ScTc2Si (space group #225) by r²SCAN => volume of the conventional unit cell (16 atoms) 233.6 Å³
Mn3NTe (space group #221) by r²SCAN => conventional cell volume 75.65 Å³, number of formula units Z 1
Cs2AgRhCl6 (space group #225) by vdW-DF-C09 => cell volume V (40 atoms) 1012 Å³
TmAg2In (space group #225) by PBE+U => unit cell volume 350.5 Å³, number of formula units Z 4, volume per atom 21.91 Å³
scheelite LuVO4 by r²SCAN => conventional cell volume 273.1 Å³, number of atoms in the cell 24
Zr2HgAl (space group #123) by r²SCAN => cell volume (Z = 1) 80.45 Å³
MnCrF6 (space group #2) by r²SCAN => cell volume 94.64 Å³, number of formula units Z 1
cubic perovskite BaSiO3 (space group Pm-3m) by SevenNet-l3i5+D3(BJ) (machine-learned potential) => cell volume 55.50 Å³, number of formula units Z 1